First-principles data

| compound | symmetry | method | result |
|---|---|---|---|
| monoclinic Cd<sub>2</sub>Ag<sub>3</sub>GeO<sub>6</sub> | C2/m | r2SCAN | conventional cell volume 336.2 Å³; number of atoms in the cell 24 |
| monoclinic Ba<sub>2</sub>LaAuO<sub>6</sub> | Pc | r2SCAN | unit cell volume 335.2 Å³; number of atoms in the cell 20; volume per atom 16.76 Å³ |
| cubic TaBiBa<sub>2</sub>O<sub>6</sub> | - | AM05 | unit cell volume 636.5 Å³; number of atoms in the cell 40 |
| monoclinic Cd<sub>2</sub>CaK<sub>2</sub>Te<sub>4</sub> | C2/m | MACE-MPA-0 (machine-learned potential) | volume of the conventional unit cell (Z = 2) 656.4 Å³ |
| MnCu2Zn | Fm-3m | r2SCAN | unit cell volume 204.2 Å³; number of atoms in the cell 16; volume per atom 12.76 Å³ |
| monoclinic Zn<sub>4</sub>CdCaO<sub>6</sub> | Cm | SevenNet-l3i5 (machine-learned potential) | conventional cell volume (Z = 2) 335.9 Å³ |
| SbOF3 | Imma | r2SCAN+rVV10 | unit cell volume (20 atoms) 262.8 Å³ |
| orthorhombic Ta<sub>3</sub>O<sub>8</sub> | Pmma | HSEsol | unit cell volume 579.5 Å³; number of formula units Z 4 |
| hexagonal Tl (thallium) | P6<sub>3</sub>/mmc | vdW-DF-cx | conventional cell volume 57.60 Å³; number of atoms in the cell 2 |
| orthorhombic NbHg<sub>2</sub>S<sub>2</sub> | Cmc2<sub>1</sub> | r2SCAN+rVV10 | volume of the conventional unit cell 441.8 Å³; number of formula units Z 4; volume per atom 22.09 Å³ |
| rhombohedral Ga<sub>3</sub>Al<sub>2</sub>As<sub>4</sub>Bi | R3m | GFN1-xTB (tight binding) | conventional cell volume (hexagonal axes) 768.4 Å³; number of formula units Z 3; volume per atom 25.61 Å³ |
| Heusler VRu<sub>2</sub>Si | - | r2SCAN | cell volume (16 atoms) 205.8 Å³ |
| wurtzite HgTe | P63mc | PET-OMat-S+D3(BJ) (machine-learned potential) | unit cell volume (Z = 2) 140.7 Å³; volume per atom 35.18 Å³ |
| hexagonal NbP (niobium phosphide) | P-6m2 | PBE | volume of the conventional unit cell (2 atoms) 32.04 Å³; volume per atom 16.02 Å³ |
| rhombohedral AgAu<sub>2</sub>Nb | R3m | PBEsol | conventional cell volume (hexagonal axes) 204.5 Å³; number of atoms in the cell 12 |
| rhombohedral Ta<sub>3</sub>HfO<sub>6</sub> | R-3 | PBE | unit cell volume (hexagonal axes) 852.0 Å³; number of atoms in the cell 60 |
| cubic Gd<sub>2</sub>EuO<sub>4</sub> | Fd-3m | r2SCAN | unit cell volume 959.3 Å³; number of formula units Z 8; volume per atom 17.13 Å³ |
| hexagonal LuC<sub>8</sub> | P6/mmm | PBEsol | cell volume V (9 atoms) 88.95 Å³ |
| hexagonal Lu<sub>2</sub>TlFrSe<sub>4</sub> | P-6m2 | HSEsol | unit-cell volume 232.1 Å³; number of atoms in the cell 8; volume per atom 29.01 Å³ |
| orthorhombic Hg<sub>8</sub>Pd<sub>20</sub>Ta<sub>11</sub> | Pmmn | r2SCAN+rVV10 | volume of the unit cell (Z = 2) 1342 Å³ |
| rock-salt BaO | Fm-3m | r2SCAN+rVV10 | cell volume (8 atoms) 168.3 Å³ |
| monoclinic TiHf<sub>2</sub>Se<sub>4</sub>Te<sub>2</sub> | C2/m | rev-vdW-DF2 | unit cell volume (18 atoms) 471.7 Å³ |
| rhombohedral NaSbSe<sub>2</sub> | R-3m | SevenNet-l3i5+D3(BJ) (machine-learned potential) | volume of the conventional unit cell (hexagonal axes, Z = 3) 298.8 Å³; volume per atom 24.90 Å³ |
| orthorhombic Ti<sub>2</sub>CaSrO<sub>6</sub> | Pmm2 | PBE | unit cell volume (10 atoms) 122.9 Å³ |